First-principles data

Compound	Space group	Theory	Result
PbSiGe	Cm	PBE	unit cell volume 337.5 Å³; number of atoms in the cell 12; volume per atom 28.13 Å³
OsIn₂	Fddd	MACE-MPA-0 (machine-learned potential)	unit cell volume 445.0 Å³; number of atoms in the cell 24; volume per atom 18.54 Å³
CdSnO₃	Cm	SevenNet-0 (machine-learned potential)	unit cell volume 261.0 Å³; number of atoms in the cell 20
LiFeS₂	R3m	r2SCAN	unit cell volume (hexagonal axes) 237.8 Å³; number of formula units Z 3; volume per atom 19.82 Å³
NaSi	C2/c	r2SCAN	unit cell volume 749.1 Å³; number of atoms in the cell 32
Hf₅Se₄	I4/m	r2SCAN	unit cell volume 379.5 Å³; number of formula units Z 2
CoAl	P2₁3	LDA	unit cell volume (8 atoms) 90.43 Å³
Cu₂HgSnSe₂S₂	Fmm2	PBEsol	unit cell volume 721.9 Å³; number of atoms in the cell 32; volume per atom 22.56 Å³